## AgSnBi in P4/nmm
SevenNet-0 (machine-learned potential) results
unit cell volume (6 atoms): 168.1 Å³

## hexagonal Sc₃NiGa₃Ge₂ in P6̄2m, hexagonal
SG4 results
conventional cell volume: 148.1 Å³
number of atoms in the cell: 9

## monoclinic AcTaO₄ in C2/c, monoclinic
r²SCAN results
unit-cell volume: 355.4 Å³
number of formula units Z: 4
volume per atom: 14.81 Å³

## CdO in F-43m
GGA-PBEsol results
unit cell volume (Z = 4): 130.6 Å³
volume per atom: 16.32 Å³

## orthorhombic Zn₃TeSe₂ in Imm2, orthorhombic
r²SCAN+rVV10 results
unit cell volume: 290.8 Å³
number of formula units Z: 2
volume per atom: 24.23 Å³

## hexagonal MgZrTe₂ in P6₃/mmc, hexagonal
PET-OMat-S (machine-learned potential) results
unit cell volume (8 atoms): 202.4 Å³

## orthorhombic CaLuCuS₃ in Cmcm, orthorhombic
GGA-PBEsol results
unit cell volume (Z = 4): 461.4 Å³

## tetragonal HfPdCuSn₂ in I4̄m2, tetragonal
HSE results
unit-cell volume (10 atoms): 193.2 Å³

## trigonal Ga₃AlN₃Sb in P3m1, trigonal
GGA-PBE results
volume of the conventional unit cell (8 atoms): 126.3 Å³

## tetragonal W₃Al₂ in P4/mbm, tetragonal
PET-MAD-S 1.6 (machine-learned potential) results
unit-cell volume (Z = 2): 151.0 Å³

## tetragonal Au₂Ag₃Zn₃ in P4mm, tetragonal
PET-MAD-S 1.6 (machine-learned potential) results
unit-cell volume: 129.5 Å³
number of atoms in the cell: 8
volume per atom: 16.19 Å³

## rock-salt sodium hydride
GGA-PBEsol results
volume of the unit cell: 110.0 Å³
number of formula units Z: 4
volume per atom: 13.75 Å³